According to r2SCAN+U+rVV10, TiBr2Cl in Amm2 has a formation energy of -1.56 eV/atom. According to r2SCAN, RuAcO4Br in C2/m has a formation energy of -1.89 eV/atom. According to optB88-vdW, Pd6YSi in P4/mmm (remark: doubtful: it includes the strain energy of another functional's geometry) has a formation energy of -0.57 eV/atom. According to r2SCAN+rVV10, CsAgCu2I4 in I222 has a formation energy of -0.54 eV/atom. According to r2SCAN, Cs5BaMg6Mn6Bi12 in Pmmm has a formation energy of -0.42 eV/atom. At the r2SCAN+rVV10 level, C14H6F8Si in C2/c shows a formation energy of -0.56 eV/atom. At the r2SCAN+rVV10 level, C16H10S2 in P-1 shows a formation energy of 0.20 eV/atom. According to optB86b-vdW, V3BiPb3O12 in Cc has a formation energy of -2.06 eV/atom. According to r2SCAN, UPa3Na3N8 in R-3m has a formation energy of -1.41 eV/atom. According to RPA@r2SCAN, MoInN2 in Pmm2 has a formation energy of 0.30 eV/atom. According to r2SCAN+U, PuAgBa2O6 in I4/m has a formation energy of -2.49 eV/atom. According to r2SCAN, AuAgCa in Pnma has a formation energy of -0.58 eV/atom. At the r2SCAN level, TaAlCa2O6 in Fm-3m shows a formation energy of -3.36 eV/atom. At the r2SCAN+rVV10 level, MoWTe2Se2 in P3m1 shows a formation energy of -0.41 eV/atom. At the BEEF-vdW level, beta-cadmium tellurite shows a formation energy of -1.13 eV/atom. In the lab, CdTeO3 (phase not stated) shows a formation enthalpy of -645.6 kJ/mol (crystalline). According to r2SCAN, alumina in P1 has a formation energy of -3.21 eV/atom. When Al2O3 (phase not stated) is measured, the formation enthalpy is -1676 kJ/mol (298.15 K).